First-principles data

formula, space group, system, method, calculated band-gap energy [eV]
Na2Cu7O14Se4Cl4, P-1, -, HSE06, 3.2
Al3N2As, I-4m2, -0.75% biaxial strain in the (001) plane, HSE06, 0.0